Computed values

Calculations on a (103) slab of Ti5In4Al (P4/mmm) with r²SCAN yield a surface energy per unit area of 1.38 J m-2.